We ran r2SCAN+rVV10 on TiPbC2 (space group P3m1) (on the lattice of GePbC2) and found that its mean distance to the nearest neighbour is 1.991 Å and its mean distance from the Ti site to its first shell of neighbours is 1.998 Å.